DFT results

According to r2SCAN+rVV10, Cs4AsF in C2/c has a conventional cell volume (Z = 4) of 1055 Å³. At the r2SCAN+D3(BJ) level, TiZrSeO$_{5}$ in Pm shows a conventional cell volume of 101.1 Å³, a number of atoms in the cell of 8 and a volume per atom of 12.64 Å³. According to r2SCAN, Mg$_{6}$RhAg in I4/mmm has a conventional cell volume (Z = 2) of 306.2 Å³. At the r2SCAN level, ThMnAlGe in Cmcm shows a conventional cell volume (16 atoms) of 329.0 Å³. According to r2SCAN, K$_{3}$AlV$_{2}$O$_{8}$ in P-3m1 has a conventional cell volume of 196.0 Å³ and a number of atoms in the cell of 14. According to r2SCAN, Y$_{2}$Cu$_{4}$AuGa$_{3}$ in P-4m2 has a conventional cell volume (Z = 1) of 171.7 Å³. According to PBE+D3, AlInN2 in P4/mmm has a conventional cell volume of 43.94 Å³ and a number of formula units Z of 1. At the r2SCAN+rVV10 level, AuGeSb$_{2}$ in I-42d shows a conventional cell volume of 462.2 Å³ and a number of atoms in the cell of 16. At the r2SCAN level, Li$_{2}$CaCrC$_{2}$H$_{2}$ in Cmcm shows a conventional cell volume (32 atoms) of 370.6 Å³ and a volume per atom of 11.58 Å³. According to PBEsol, Bi$_{3}$N$_{5}$ in Imm2 has a conventional cell volume of 237.9 Å³ and a number of atoms in the cell of 16. According to HSE06, ZnTi$_{4}$In$_{5}$ in P4/mmm has a conventional cell volume of 191.6 Å³ and a number of formula units Z of 1. At the r2SCAN+U+rVV10 level, LiNiO$_{2}$ in C2 shows a conventional cell volume (Z = 6) of 195.6 Å³. At the PET-MAD-S 1.6 (machine-learned potential) level, Ta in Cccm shows a conventional cell volume (12 atoms) of 219.7 Å³ and a volume per atom of 18.31 Å³. According to HSE06, ordered Ti$_{2}$Mg$_{0.75}$Cd$_{0.25}$ in C2/m has a conventional cell volume (24 atoms) of 445.2 Å³ and a volume per atom of 18.55 Å³. At the r2SCANh level, Cs3Au2Br in Immm shows a conventional cell volume (Z = 2) of 584.9 Å³. According to r2SCAN, Li2CoCrS4 in C2/m has a conventional cell volume of 240.0 Å³ and a number of formula units Z of 2. According to PBEsol, BaZnPH in P3m1 has a conventional cell volume (Z = 1) of 74.66 Å³. At the r2SCAN level, Mg$_{2}$OsH$_{6}$ in R-3 shows a conventional cell volume (hexagonal axes) of 220.3 Å³ and a number of formula units Z of 3. At the r2SCANh level, LiLu$_{5}$Ti$_{2}$O$_{12}$ in P-1 shows a conventional cell volume (40 atoms) of 457.6 Å³. At the PBEsol level, MgTaRh2 in Fm-3m shows a conventional cell volume (16 atoms) of 240.8 Å³. According to r2SCAN+rVV10, YPSe$_{3}$ in Pnma has a conventional cell volume of 528.0 Å³ and a number of atoms in the cell of 20. According to r2SCAN, NaCdP in P6$_{3}$/mmc has a conventional cell volume (Z = 2) of 135.4 Å³ and a volume per atom of 22.56 Å³. At the PBEsol level, LaInGaSn in Pmmm shows a conventional cell volume (4 atoms) of 98.32 Å³. According to PET-OMat-S (machine-learned potential), CoNi in R-3m has a conventional cell volume (hexagonal axes, 6 atoms) of 64.73 Å³.